Computed values

| Formula | Space group | Functional | Average atomic basin volume of iron from Bader analysis [Å³] | Average atomic basin volume of platinum from Bader analysis [Å³] |
|---|---|---|---|---|
| Fe2Pt | #62 | r2SCAN | 10.8 | 18.5 |